DFT results

C13H11Cl2N3O3 in P21, no. 4 | r²SCAN+rVV10 | hole mass along the a-axis 1.9 m_0
Gd2ReO5 in P4/n | r²SCAN | root-mean-square displacement of gadolinium along the c axis at 298 K 0.068 Å | u_rms,⊥c(Gd, 298 K) 0.068 Å | root-mean-square displacement of rhenium along the c axis at 298 K 0.054 Å | u_rms,⊥c(Re, 298 K) 0.061 Å | root-mean-square displacement of oxygen along the c axis at 298 K 0.087 Å | u_rms,⊥c(O, 298 K) 0.078 Å
SbOF3 in Cmcm, no. 63 | r²SCAN+rVV10 shifted to the HSE06 gap | photon energy at which the direct absorption coefficient reaches 1 μm⁻¹ 3.85 eV | theoretical absorption onset relative to the band gap 0.22 eV | photon energy at which the direct absorption coefficient reaches 10 μm⁻¹ 5.44 eV | absorption coefficient at 589 nm from direct transitions 0.00 per μm | theoretical maximum power conversion efficiency of a 0.5 μm thick solar cell from direct absorption 0.3 %
RbHgBrF2 in P21/m, no. 11 | r²SCAN+rVV10 | me* (6° from [100]) 0.39 m_0 | electron effective mass along b 0.65 m_0 | electron effective mass at 6° from the normal to the ab plane 0.94 m_0